| compound | space group | method | formation energy [eV atom⁻¹] |
|---|---|---|---|
| monoclinic Sc6AuZn3 | P21/m | DFT-r2SCAN | -0.40 |